## Nb4SnC2P (P-6m2)
GGA-PBEsol results
unit-cell volume (Z = 1): 115.5 Å³

## Ag₂CuVTe₄ (P-42m, no. 111)
r2SCAN+rVV10 results
unit cell volume (8 atoms): 232.8 Å³
volume per atom: 29.10 Å³